formula  symmetry  system  functional  remark  result  experimental value
Na₂O₂  P-62m  -  vdW-DF-cx  -  calculated bandgap 1.92 eV  -
Ca₂Ga₂O₅  Ima2  temperature: 300 K  r2SCAN meta-GGA  -  median mean free path of heat carriers 33 nm; median group velocity v_g of the heat carriers 3.7 km s⁻¹; thermal-conductivity-weighted median phonon lifetime 6.8 ps  -
Hf₄CuSi₄/3C-SiC(110) interface  -  -  r2SCAN meta-GGA  -  interfacial energy γ 1.60 J/m²  -
Sc₂ZrAgO  P4/mmm  -  r2SCAN meta-GGA  -  ε_1 at 633 nm 0.93; imaginary part of the dielectric constant at a wavelength of 633 nm 18  -
Tl₃Ag on a-Al₂O₃  -  -  r2SCAN meta-GGA  a learned potential made the glass  vacuum WF of the gate electrode with the dielectric removed 3.465 eV; W_sep (unrelaxed) 0.343 J/m²  -
BaNiPF  P4/nmm  -  WC  -  ΔH_f -2.05 eV/atom  -
Al₃Sc(111)/LaScO₃(100) interface  -  -  r2SCAN+rVV10  this method failed a lab check: a work of adhesion's change between two substrates  reversible work per unit area to separate the interface into two free surfaces 1.28 J/m²; W_adh (upper limit 2 × metal surface energy) 1.28 J/m²; contact angle 98 °  -
Zr₄FePd  P4/mcc  -  r2SCAN + SOC  -  m_L(Zr) with spins along the a direction -0.003 Bohr magnetons; μ_orb of Zr (spins ∥ b) -0.004 Bohr magnetons; μ_orb of Fe (spins ∥ b) 0.039 Bohr magnetons  -
AgF  P63/mmc  +1.2% biaxial strain in the (0001) plane  LAK  -  strain energy 0.316 meV/atom; ⟨σ_∥⟩ (tension positive) 0.571 GPa  -
hcp Ir  -  +3.6% (11-20) biaxial strain, out-of-plane dimension fixed  DFT (PBEsol)  -  density of electronic states g(E) within roughly 0.2 eV on either side of the Fermi level 1.318 states/eV per atom; average electron speed at the Fermi level 4.915 10⁵ m/s; strain energy 92.94 meV/atom; ⟨σ_∥⟩ (tension positive) 26.53 GPa  -
YGa₂BO₆  C2/c  holes  r2SCAN + SOC  -  max. power factor/τ (T = 300 K) 11 ×10¹⁰ W/(m K² s); max. power factor/τ (T = 600 K) 19 ×10¹⁰ W/(m K² s); max. power factor/τ (T = 900 K) 21 ×10¹⁰ W/(m K² s)  -
Nb10Ga6N  P-31m  -  r2SCAN meta-GGA  -  absorption cross section per particle volume (C_abs/V) for a small sphere immersed in water, 400 to 700 nm 13 μm²/μm³; absorption cross section per particle volume (C_abs/V) for a small sphere immersed in water, 700 to 1350 nm 4.0 μm²/μm³  -
amorphous Zr50Ti31Al19  -  -  r2SCAN meta-GGA  a learned potential made the glass  density 5.43 g/cm^3  -
calcite-type SrCO3  R-3c  -  r2SCAN meta-GGA  -  ΔH_f -2.41 eV/atom  SrCO3 (Pnma): formation enthalpy -1220.1 kJ/mol (298 K)
Cu₂TiS₃  Cmc2₁  -  r2SCAN meta-GGA  -  ΔE(VB1–VB2) 0.42 eV  -
Ga₂SnTe  P-4m2  -  HSE06 hybrid DFT  -  calculated direct band gap 0.37 eV; bandgap calculated with spin–orbit coupling (SOC) 0.17 eV; density 5.30 g/cm^3; ΔE vs. competing phases 50 meV/atom  -
CaZrSiO₅  C2/c  -  r2SCAN meta-GGA  -  effective mass of holes in the c direction 0.55 m_0; effective mass of holes normal to the (100) plane 35 m_0  -
AgCuAl₂S₄  I-42m  -  r2SCAN meta-GGA  -  lattice constant a 5.307 Å; unit-cell parameter c 11.19 Å  -
SrAu₂In₆  P4/mmm  -  r2SCAN meta-GGA  elastically unstable  density 8.52 g/cm^3  -
AgCdPuO5  C2/c  -  r2SCAN+U  -  E above hull 186 meV/atom; density 7.00 g/cm^3  -
K2Hg(SeO3)2  R-3m  -  r2SCAN + SOC  -  valence-band spin-splitting energy 0.00 meV; valence-band spin-splitting coefficient α 0.00 eV Å; SOC-induced conduction-band spin splitting 0.00 meV; conduction-band spin-splitting coefficient α 0.00 eV Å  -
Co(VO)2(PO4)2·4H2O  P-1  -  r2SCAN+U  -  E above hull 0.0 meV/atom; density 2.89 g/cm^3  -
tetragonal VNi₃(112) deposited on D0a TaNi₃(001)  -  -  r2SCAN+rVV10  -  work per unit area to separate the interface into two free surfaces 5.20 J/m²; smallest cross-interface atomic separation 2.38 Å; contact potential difference (CPD) 0.255 eV  -
Mg3Te2Se  Cc  F on Se's site  r2SCAN+rVV10 with HSE06 band edges  -  zero-phonon line for hole capture in charge state 0 2.32 eV; relaxation energy for hole capture in charge state 0 1.14 eV; average phonon energy for hole capture in charge state 0 22 meV; HR factor S, lower limit (h⁺ capture, charge state 0) 52.4; ΔE_b (classical, nonradiative hole capture, q = 0) 0.31 eV; emission maximum assuming radiative hole capture by a center of charge 0 1.18 eV  -
Li₄VBr₆F  Cm  -  r2SCAN+U+rVV10 shifted to the HSE06 gap  -  refractive index at 589 nm at 12° to the c axis 1.87; n (λ = 589 nm, E at 12° to b) 1.87; refractive index nearly perpendicular to (100) at a wavelength of 589 nm 1.89  -
InCr₅S₈  C2/m  -  r2SCAN shifted to the HSE06 gap  -  static index of refraction (electronic only) 3.04; electronic part of the relative permittivity (ε_el) 9.26; n at 589 nm 3.54; long-wavelength birefringence 0.165; Δn at 589 nm 0.263; direct optical absorption onset E_onset at 1 μm⁻¹ 2.36 eV  -
NbZr₂SiC₄  P3m1  -  N12  -  ΔH_f 0.08 eV/atom  -
Zr₂Ni₃  Fdd2  -  r2SCAN meta-GGA  -  r2SCAN electron-phonon resistivity at 300 K in the lowest-resistivity direction, including any SOC correction 81.47 μΩ cm  -
Ba₄RhIn  C2/c  -  r2SCAN meta-GGA  elastically unstable  46 component of the elastic stiffness tensor in Voigt notation 2.5 GPa  -
melilite-type Ba₂MgGe₂O₇  -  fluorine-on-oxygen substitution (F_{O}), Wyckoff 4e, x = 0.36, y = 0.86, z = 0.73  r2SCAN with HSE06 band edges  -  zero-phonon line for hole capture in charge state -1 3.71 eV; relaxation energy for hole capture in charge state -1 1.43 eV; average phonon energy for hole capture in charge state -1 52 meV; HR factor S, lower limit (h⁺ capture, charge state -1) 27.5; ΔE_b (classical, nonradiative hole capture, q = -1) 0.90 eV; emission maximum assuming radiative hole capture by a center of charge -1 2.28 eV  -
CH4O2N2  P212121  -  r2SCAN+rVV10 shifted to the HSE06 gap  -  direct optical absorption onset E_onset at 1 μm⁻¹ 7.25 eV; calculated absorption threshold measured from the band-gap energy 0.01 eV; direct optical absorption onset E_onset at 10 μm⁻¹ 7.41 eV; coefficient of direct absorption for 589 nm light 0.00 per μm; limiting efficiency of a 0.5-micrometre-thick solar cell based on the direct absorption spectrum 0.0 %  -
BaSrAuN  Cmcm  -  r2SCANh  -  ΔH_f -0.72 eV/atom  -